Computed values

Calculations on tetragonal ZrTi2SnC (#123) with r2SCAN yield a CIE 1976 lightness of 75, an a* of -3, a CIELAB b* (+ yellow, − blue) of 3 and a CIELAB chroma C* of 4.
Calculations on tetragonal YZnAl3 (#107) with r2SCAN yield a CIE 1976 lightness of 81, an a* of 0.00, a CIELAB b* (+ yellow, − blue) of 0.00 and a CIELAB chroma C* of 1.
With r2SCAN, we obtain for hexagonal YNi2Ga3 (#191) a CIE 1976 lightness of 79, an a* of 1, a CIELAB b* (+ yellow, − blue) of 10 and a CIELAB chroma C* of 10.
With r2SCAN, we obtain for rhombohedral Pd4Cu3 (#166) a CIE 1976 lightness of 83, an a* of 1, a CIELAB b* (+ yellow, − blue) of 5 and a CIELAB chroma C* of 5.
Calculations on bcc niobium with r2SCAN yield a CIE 1976 lightness of 78, an a* of 2, a CIELAB b* (+ yellow, − blue) of -3 and a CIELAB chroma C* of 4.
Calculations on hexagonal BaC6 (#194) with r2SCAN yield a CIE 1976 lightness of 79, an a* of 1, a CIELAB b* (+ yellow, − blue) of 11 and a CIELAB chroma C* of 11.
Calculations on IrS4 (P21/c) with r²SCAN+rVV10 yield a CIE 1976 lightness of 62, an a* of -3, a CIELAB b* (+ yellow, − blue) of -1 and a CIELAB chroma C* of 3.
With r2SCAN, we obtain for monoclinic Ni3PdSi4 (#11) a CIE 1976 lightness of 76, an a* of -2, a CIELAB b* (+ yellow, − blue) of 2 and a CIELAB chroma C* of 3.
With r2SCAN, we obtain for cubic Laves phase ZrV2 a CIE 1976 lightness of 83, an a* of 1, a CIELAB b* (+ yellow, − blue) of 1 and a CIELAB chroma C* of 2.
With r2SCAN, we obtain for orthorhombic La3B4 (#71) a CIE 1976 lightness of 74, an a* of 5, a CIELAB b* (+ yellow, − blue) of 2 and a CIELAB chroma C* of 5.
Calculations on tetragonal Sc2CuAl9 (#123) with r2SCAN yield a CIE 1976 lightness of 86, an a* of -1, a CIELAB b* (+ yellow, − blue) of 2 and a CIELAB chroma C* of 3.
Calculations on rhombohedral Y8NiSe3S4 (#166) with r2SCAN yield a CIE 1976 lightness of 62, an a* of 8, a CIELAB b* (+ yellow, − blue) of 13 and a CIELAB chroma C* of 15.
Calculations on tetragonal Ca2MgAu3Ge4 (#115) with r2SCAN yield a CIE 1976 lightness of 74, an a* of 2, a CIELAB b* (+ yellow, − blue) of 3 and a CIELAB chroma C* of 4.
With r2SCAN, we obtain for Ca6In2O (Fm-3m) a CIE 1976 lightness of 76, an a* of 6, a CIELAB b* (+ yellow, − blue) of 1 and a CIELAB chroma C* of 6.
With r2SCAN, we obtain for tetragonal NbV2Al (#123) a CIE 1976 lightness of 79, an a* of 0.00, a CIELAB b* (+ yellow, − blue) of 2 and a CIELAB chroma C* of 2.
With r2SCAN, we obtain for orthorhombic Y2Ga2GeSi (#38) a CIE 1976 lightness of 80, an a* of 2, a CIELAB b* (+ yellow, − blue) of -1 and a CIELAB chroma C* of 2.